GaMoSbSe5 [P-3]; r2SCAN+rVV10; volumetric mass density: 5.81 g/cm^3; energy above the lowest-energy combination of other phases: 46 meV/atom; atomisation energy per atom: 3.71 eV per atom
ZrCuAu [I4mm]; r²SCAN; electronic density of states N(E_F) with SO coupling: 0.33 per eV per atom
CrTa2O5N [Pmn2_1]; r2SCAN+U and HSE06; frequency of the strongest IR mode: 227 cm⁻¹; intensity of the strongest IR band: 3736 km/mol; total infrared intensity: 15220 km/mol; wavenumber of the highest-lying longitudinal polar phonon: 872 cm⁻¹
AgSc2CSn [P4/mmm], in the MgSc2CSn lattice; PBEsol; density of states within about 0.2 eV of the Fermi energy: 0.419 states/eV per atom; Hill-averaged shear modulus G_H: 57.61 GPa; aggregate Young's modulus Y (VRH): 145.1 GPa; single-crystal elastic constant C11: 199.8 GPa; single-crystal elastic constant C12: 44.29 GPa; single-crystal elastic constant C13: 58.08 GPa
TeSe2 [R-3m]; HSE06 with spin–orbit coupling; Seebeck coefficient at zero doping and 300 K with 1/τ(E) ∝ DOS(E): -365 uV/K; Seebeck coefficient at zero doping and 600 K with 1/τ(E) ∝ DOS(E): -172 uV/K; Seebeck coefficient at zero doping and 900 K with 1/τ(E) ∝ DOS(E): -112 uV/K
FrLiMnSe2 [I-4m2]; HSE06; calculated minimum direct band gap: 3.33 eV; calculated band gap including spin-orbit coupling: 3.10 eV
SrLuAuTe3 [Cmcm]; r2SCAN+rVV10; net spin moment: 0.00 μ_B/atom
beta1-NiZn [P4/mmm], holes; r2SCAN with spin–orbit coupling (remark: The undoped crystal's own electrons and holes change the coefficient by 10 μV/K or more up to 10²¹ per cm³ at 300 K, up to 10²¹ at 600 K and up to 10²¹ at 900 K, and the second set's often at heavier doping and lower temperature too. Those values, of which some even have their sign reversed, hang on the overlap, and on giving electrons and holes the same relaxation time); thermopower S with 1e+18 carriers/cm³ at 600 K: -7 uV/K; thermopower S with 1e+19 carriers/cm³ at 600 K: -7 uV/K; thermopower S with 1e+20 carriers/cm³ at 600 K: -7 uV/K; thermopower S with 1e+21 carriers/cm³ at 600 K: -7 uV/K